Task: estimate the r²SCAN+rVV10 with HSE06 band edges result for the zircon-type ZrSiO₄ (100)/zinc-blende ZnTe (110) interface.
Answer: valence offset (film less substrate) -3.84 eV and conduction offset (film less substrate) 0.618 eV